formula & symmetry & case & theory & remark & result & expt. \\
\hline
FeGeMgO$_4$ & Imma & - & r2SCAN+U & - & hole mass (along c) 5.0 m_e; hole mass (along b) 14 m_e; hole mass (along a) 21 m_e & - \\
In2GeS4 & Pnma & holes & r2SCAN+SOC & The undoped crystal's own electrons and holes change the coefficient by 10 μV/K or more up to 10¹⁸ per cm³ at 900 K, and the second set's often at heavier doping and lower temperature too. Those values hang on the gap, and on giving electrons and holes the same relaxation time. r2SCAN usually makes a gap too narrow. HSE06 gives these bands a gap of 1.30 eV & highest power factor over relaxation time (300 K) 5.6 ×10¹⁰ W/(m K² s); highest power factor over relaxation time (600 K) 14 ×10¹⁰ W/(m K² s); highest power factor over relaxation time (900 K) 18 ×10¹⁰ W/(m K² s) & - \\
monoclinic lanthanum scandium borate & C2/c & at a temperature of 300 K & r2SCAN & - & median free path (heat carriers) 6.6 nm; median speed (heat carriers) 2.3 km/s; median lifetime (heat carriers) 2.9 ps & - \\
F$_3$NaTa & Imma & - & PBEsol & doubtful: the cells may be in different spin or electronic states, so their differences needn't come from the stated change & density 7.080 g/cm³; mean distance to the nearest neighbour 2.093 Å; lattice constant a 4.811 Å; lattice constant b 9.882 Å; lattice constant c 5.149 Å; mean distance from the Ta site to its 6 nearest neighbours 2.222 Å & - \\
CoMnO3 & R-3 & - & r2SCAN+U & - & largest atomic moment 2.58 μB; magnetisation 0.00 T; lead of parallel spins over the best other order -52 meV per magnetic atom & saturation magnetisation = 0.161 T (ilmenite, 298 K) \\
PtV$_4$ & R$\bar{3}$m & - & PET-MAD-S 1.6 (machine-learned potential) & - & lowest optical phonon at the zone centre (negative if imaginary) 152.3 cm⁻¹ & - \\
S$_4$Y$_2$Zn & Pnma & - & r2SCAN+SOC & - & valence split off energy 0.094 eV; valence spin splitting 0.00 meV; valence spin splitting coefficient α 0.00 eV Å; conduction spin splitting 0.00 meV; conduction spin splitting coefficient α 0.00 eV Å & - \\
Aurivillius-phase strontium bismuth niobium oxide & Cmc2$_1$ & - & r2SCAN & - & elastic constant (C11) 119 GPa; elastic constant (C12) 50.6 GPa; elastic constant (C13) 29.8 GPa; elastic constant (C22) 189 GPa; elastic constant (C23) 20.5 GPa; elastic constant (C33) 154 GPa & - \\
Bi$_4$Nb$_{12}$O$_{13}$Ta$_6$ & P4/mmm & temperature: 1600 & PET-OMat & - & difference between the largest and the smallest expansion along the cell's axes, from 300 K to 1600 K, in dynamics under a universal potential 4.1 10⁻⁶/K & - \\
LiEuPd2As2 & P-3m1 & - & r2SCAN & - & calculated band gap 0.00 eV & - \\
BaOTeZn & P6$_3$mc & at a temperature of 300 K & r2SCAN+rVV10 & - & lattice thermal conductivity 4.9 W/(m K); isotopically pure lattice thermal conductivity 4.9 W/(m K); lattice thermal conductivity in 100 nm grains 3.2 W/(m K); lattice thermal diffusivity 3.3 mm²/s; isochoric heat capacity 1.50 MJ/(m³ K); heat capacity weighted anharmonic linewidth percent of frequency 1.7 & - \\
CCoMgY$_2$ & P4/mmm & - & r2SCAN & - & mean Bader basin volume (Y) 18.1 Å³; mean Bader basin volume (Mg) 23.4 Å³; mean Bader basin volume (Co) 21.4 Å³; mean Bader basin volume (C) 14.5 Å³ & - \\
Zr3Ta2Ge3 & P63/mcm & neutral Ta vacancy, 32-atom cell & r2SCAN & - & density of states within about 0.4 eV of the Fermi level 0.509 states/eV per atom & - \\
Ag6Ni2RhAu3 & Cmmm & - & MVS & - & calculated band gap 0.00 eV & - \\
HgMg$_2$Te$_3$ & P3$_1$ & temperature: 300 & Boltzmann equation in r2SCAN & - & mean lattice thermal conductivity at 300 K by the Boltzmann equation in r2SCAN 1.25 W/(m K); lattice thermal conductivity in its worst direction at 300 K by the Boltzmann equation in r2SCAN 1.24 W/(m K); ratio of the best direction's lattice thermal conductivity to the worst's at 300 K by the Boltzmann equation in r2SCAN 1.01; mean width of the phonons, as a share of their frequency, at 300 K by the Boltzmann equation in r2SCAN 2.60 % & - \\
Fe$_6$Ge$_2$N & P4/mmm & - & r2SCAN & - & log moment slope with log volume 0.80; hydrostatic bulk modulus 155 GPa & - \\
C$_{16}$H$_6$S$_6$ & C2/c & - & r2SCAN+rVV10 shifted to the HSE06 gap & - & refractive index at long wavelengths 2.30; electronic permittivity 5.28; refractive index at 589 nm 2.84; birefringence at long wavelengths 1.013; birefringence at 589 nm 2.086; onset of direct absorption at 1 per μm 2.31 eV & - \\
MgRhIn & P42/mmc & - & r2SCAN & - & shear modulus 50.1 GPa; Young's modulus 128 GPa; Poisson ratio 0.28; density 6.63 g/cm³; hydrostatic bulk modulus 95.5 GPa; universal anisotropy index 0.59 & - \\
HfV3O6 & R-3 & -1.6% biaxial strain in the (0001) plane & r2SCAN & - & volume 11.6 Å³ per atom & - \\
P-4m2 AlInAs2(100) [zincblende (110)] on I4/mmm Na4OI2(001) & - & - & r2SCAN+rVV10 with HSE06 band edges & - & valence offset (film less substrate) 0.366 eV; conduction offset (film less substrate) -1.96 eV & - \\
Mg3Pt3Zn2 & Immm & - & r2SCAN & - & volume 15.2 Å³ per atom & - \\
Ag$_2$I$_4$MoO$_{14}$ & C2/c & - & r2SCAN & - & formation energy -0.63 eV per atom & - \\
amorphous Al58Zr42 oxynitride with 47% N & - & - & r2SCAN+rVV10 & a learned potential made the glass & electronic dielectric constant 4.83; static dielectric constant 17.6 & - \\
CaO$_6$SrZr$_2$ & P4/mmm & - & mTASK & - & onset of strong absorption (10 per μm) 5.992 eV; reflectance at 589 nm 9.350 %; refractive index at 589 nm 1.881; extinction coefficient at 589 nm 0.000; refractive index at 193 nm 2.451; extinction coefficient at 193 nm 0.356 & - \\